Calculated properties

LDA gives Au2AlGaO4 (R-3m) a unit-cell volume (hexagonal axes) of 269.5 Å³ and a number of formula units Z of 3.

r²SCAN predicts that Ba3 O5 Ti1 (Amm2) has a cell volume of 300.6 Å³ and a number of atoms in the cell of 18.

BEEF-vdW gives Cd1 Cu2 Si1 Te4 (Aem2) a unit cell volume of 958.1 Å³, a number of formula units Z of 4 and a volume per atom of 29.94 Å³.

r²SCAN gives Cu1 Gd1 S2 (P21/c) a unit-cell volume of 303.0 Å³, a number of atoms in the cell of 16 and a volume per atom of 18.94 Å³.

r²SCAN+rVV10 gives CsBaVS4 (P21/m) a unit-cell volume of 412.6 Å³ and a number of atoms in the cell of 14.

AM05 gives Pt2 Rh1 Sn2 (P-3m1) a volume of the unit cell (5 atoms) of 93.73 Å³.

PET-OMAD-S (machine-learned potential) predicts that Hg1 Li2 Se4 Si1 (I-42m) has a cell volume (16 atoms) of 376.2 Å³.

r²SCAN gives P5 Rh4 Te3 (R3) a cell volume V (hexagonal axes, Z = 3) of 639.7 Å³ and a volume per atom of 17.77 Å³.

r²SCAN+U predicts that NiPd2O3 (Pm) has a unit-cell volume (Z = 4) of 276.2 Å³.

rVV10 predicts that Hf3 S5 Se1 (R3) has a unit cell volume (hexagonal axes, Z = 3) of 628.9 Å³.

HSE06 gives Hg2Ge2Sb3As (C2) a volume of the unit cell of 476.9 Å³ and a number of atoms in the cell of 16.

r²SCAN+U gives F6 Mn1 Pd1 Tl2 (Fm-3m) a volume of the conventional unit cell of 620.8 Å³ and a number of formula units Z of 4.

PET-OMAD-S (machine-learned potential) gives N1 Pb1 Sb1 Zr1 (P3m1) a conventional cell volume (4 atoms) of 93.02 Å³.

PET-OMat-S (machine-learned potential) predicts that Ho1 Na1 S2 (R-3m) (remark: not the ground state) has a cell volume V (hexagonal axes, Z = 3) of 272.7 Å³.

r²SCAN+U predicts that Rb3Na2PuF9 (P-3m1) has a volume of the conventional unit cell of 268.6 Å³ and a number of atoms in the cell of 15.

r²SCAN predicts that Co3 Nb1 V2 (P4/mmm) (remark: doubtful: it relaxed to a cell whose proportions differ from the given one's by over 8%) has a volume of the conventional unit cell (6 atoms) of 77.42 Å³ and a volume per atom of 12.90 Å³.